Task: estimate the r2SCAN result for ScNi5Si2 (Immm).
Answer: unscreened Drude plasma energy 3.24 eV, lowest bare plasma energy over all polarisations 3.06 eV, lowest plasmon energy 18.38 eV, plasmonic figure of merit −ε′/ε″ at 633 nm 0.40, solar absorptivity of the opaque material 39 % and visible light transmittance of a 10 nm film 28 %

Task: estimate the r2SCAN+rVV10 result for monoclinic LaAgTe2 (P21/c).
Answer: elastic stiffness constant C44 27.9 GPa, elastic stiffness constant C55 21.0 GPa, elastic stiffness constant C66 26.9 GPa, elastic stiffness constant C15 5.6 GPa, elastic stiffness constant C25 2.6 GPa and elastic stiffness constant C35 2.6 GPa

Task: estimate the r2SCAN result for Co2AlSi (Fm-3m).
Answer: largest local moment 0.74 Bohr magnetons, saturation magnetisation μ_0M_s 0.33 T, magnitude of the spin polarization at the Fermi level 56 % and energy change from FM to the most stable non-FM ordering 59 meV per magnetic atom

Q: What does r2SCAN give for tetragonal ordered Sr0.0625Ca0.9375 (P4/mmm)?
A: The B/G is 1.99, the longitudinal wave velocity is 4.23 km s⁻¹, the S-wave velocity VS is 2.32 km s⁻¹, the average sound velocity is 2.59 km s⁻¹, the TD is 218 K and the minimal lattice thermal conductivity (k_min) is 0.40 W/m-K.

Q: What does r2SCAN give for orthorhombic TiPt3 (Pmmn)?
A: The colour parameter L* is 81, the a* (CIELAB colour) is 0.00, the b* is -4 and the C* (CIELAB color) is 4.

Q: What does HSE06 give for hexagonal In2N (P63mc)?
A: The calculated bandgap is 0.00 eV.

Task: estimate the r2SCAN shifted to the HSE06 gap + SOC result for hexagonal WTe2 (P-6m2).
Answer: calculated absorption threshold measured from the band-gap energy 0.07 eV, optical absorption edge at 10 μm⁻¹ (direct transitions only) 1.76 eV, direct optical absorption coefficient α at λ = 589 nm 22 per μm and theoretical maximum power conversion efficiency of a 0.5 μm thick solar cell from direct absorption 30.7 %

Q: What does RPA+ on r2SCAN's orbitals give for Be hopping between interstitial positions in SiC (3C, 2+ charge state) (remark: this method missed its lab check)?
A: The Em (3D) is 2.62 eV.

Task: estimate the PBEsol+DMFT result for tetragonal IrMn (P4/mmm) (+1.5% biaxial strain in the (001) plane, other dimensions held).
Answer: maximum long-time d-shell magnetic moment in the paramagnetic phase 2.415 Bohr magnetons and maximum short-time (τ = 0) d-shell moment 2.955 Bohr magnetons

Task: estimate the DD-RSH-CAM result for a S vacancy in monoclinic Rb2Ag4S3 (C2/m) (site 4i at 0.03 0 0.77) (remark: further charges may be stable).
Answer: E(2+/+) - E_VBM 0.75 eV, E_CBM - E(2+/+) 0.64 eV, E(+/0) - E_VBM 0.78 eV and E_CBM - E(+/0) 0.62 eV

Task: estimate the r2SCAN result for amorphous SiO2/largely crystalline HfO2 with an oxide layer of 50% Mo and 50% Zr (remark: a learned potential made the glass).
Answer: Vth change -0.153 V, thickness gain 3.552 Å and energy difference ΔE per cation relative to the parent oxide crystal 0.061 eV

Q: What does r2SCAN+U give for tetragonal Rb2PuO4 (I4/mmm)?
A: The enthalpy of formation is -2.44 eV per atom.